Simulation summary

hexagonal TmCuSi (#194) / r2SCAN / heat capacity at constant volume (50 K) 23.4 J/(mol K) / heat capacity at constant volume (100 K) 46.2 J/(mol K) / heat capacity at constant volume (200 K) 63.9 J/(mol K) / heat capacity at constant volume (298 K) 69.3 J/(mol K) / heat capacity at constant volume (600 K) 73.5 J/(mol K) / heat capacity at constant volume (1000 K) 74.4 J/(mol K)
cubic (H3O)2KAlF6 (#205) / r2SCAN / heat capacity at constant volume (50 K) 45 J/(mol K) / heat capacity at constant volume (100 K) 102 J/(mol K) / heat capacity at constant volume (200 K) 179 J/(mol K) / heat capacity at constant volume (298 K) 224 J/(mol K) / heat capacity at constant volume (600 K) 294 J/(mol K) / heat capacity at constant volume (1000 K) 339 J/(mol K)
orthorhombic Cs2MgH4 (#62) / r2SCAN / heat capacity at constant volume (50 K) 50.4 J/(mol K) / heat capacity at constant volume (100 K) 72.8 J/(mol K) / heat capacity at constant volume (200 K) 100.1 J/(mol K) / heat capacity at constant volume (298 K) 118.3 J/(mol K) / heat capacity at constant volume (600 K) 149.8 J/(mol K) / heat capacity at constant volume (1000 K) 163.8 J/(mol K)
monoclinic Au3SnP7 (#11) / r2SCAN / heat capacity at constant volume (50 K) 75 J/(mol K) / heat capacity at constant volume (100 K) 138 J/(mol K) / heat capacity at constant volume (200 K) 210 J/(mol K) / heat capacity at constant volume (298 K) 240 J/(mol K) / heat capacity at constant volume (600 K) 265 J/(mol K) / heat capacity at constant volume (1000 K) 271 J/(mol K)
orthorhombic PdPtS2 (#53) / r2SCAN / heat capacity at constant volume (50 K) 22.8 J/(mol K) / heat capacity at constant volume (100 K) 46.4 J/(mol K) / heat capacity at constant volume (200 K) 75.6 J/(mol K) / heat capacity at constant volume (298 K) 87.2 J/(mol K) / heat capacity at constant volume (600 K) 96.4 J/(mol K) / heat capacity at constant volume (1000 K) 98.4 J/(mol K)
Zn3(AsO4)2 (P21/c) / r2SCAN / heat capacity at constant volume (50 K) 44 J/(mol K) / heat capacity at constant volume (100 K) 110 J/(mol K) / heat capacity at constant volume (200 K) 195 J/(mol K) / heat capacity at constant volume (298 K) 240 J/(mol K) / heat capacity at constant volume (600 K) 296 J/(mol K) / heat capacity at constant volume (1000 K) 313 J/(mol K)
L12 HfAl3 (Pm-3m) / r2SCAN / heat capacity at constant volume (50 K) 15.6 J/(mol K) / heat capacity at constant volume (100 K) 46.0 J/(mol K) / heat capacity at constant volume (200 K) 78.8 J/(mol K) / heat capacity at constant volume (298 K) 89.2 J/(mol K) / heat capacity at constant volume (600 K) 97.2 J/(mol K) / heat capacity at constant volume (1000 K) 98.8 J/(mol K)
tetragonal Ag6TaVS8 (#115) / r2SCAN+rVV10 / heat capacity at constant volume (50 K) 136 J/(mol K) / heat capacity at constant volume (100 K) 230 J/(mol K) / heat capacity at constant volume (200 K) 328 J/(mol K) / heat capacity at constant volume (298 K) 363 J/(mol K) / heat capacity at constant volume (600 K) 389 J/(mol K) / heat capacity at constant volume (1000 K) 395 J/(mol K)
orthorhombic TeO2 (#46) / r2SCAN / heat capacity at constant volume (50 K) 16.2 J/(mol K) / heat capacity at constant volume (100 K) 31.5 J/(mol K) / heat capacity at constant volume (200 K) 49.8 J/(mol K) / heat capacity at constant volume (298 K) 59.4 J/(mol K) / heat capacity at constant volume (600 K) 69.9 J/(mol K) / heat capacity at constant volume (1000 K) 72.9 J/(mol K); vs observed: TeO2 (P41212): heat capacity = 16 cal/(mol K) (298 K)
NaMnCl3 (R-3) / r2SCAN+U / heat capacity at constant volume (50 K) 39.5 J/(mol K) / heat capacity at constant volume (100 K) 83.5 J/(mol K) / heat capacity at constant volume (200 K) 111.5 J/(mol K) / heat capacity at constant volume (298 K) 118.5 J/(mol K) / heat capacity at constant volume (600 K) 123.0 J/(mol K) / heat capacity at constant volume (1000 K) 124.0 J/(mol K)
V2O3F (Cmcm) / r2SCAN+U / heat capacity at constant volume (50 K) 9.0 J/(mol K) / heat capacity at constant volume (100 K) 36.6 J/(mol K) / heat capacity at constant volume (200 K) 84.6 J/(mol K) / heat capacity at constant volume (298 K) 111.0 J/(mol K) / heat capacity at constant volume (600 K) 137.4 J/(mol K) / heat capacity at constant volume (1000 K) 145.2 J/(mol K)
ScCuGe (P-62m) / r2SCAN / heat capacity at constant volume (50 K) 17.1 J/(mol K) / heat capacity at constant volume (100 K) 44.7 J/(mol K) / heat capacity at constant volume (200 K) 64.8 J/(mol K) / heat capacity at constant volume (298 K) 69.9 J/(mol K) / heat capacity at constant volume (600 K) 73.5 J/(mol K) / heat capacity at constant volume (1000 K) 74.4 J/(mol K)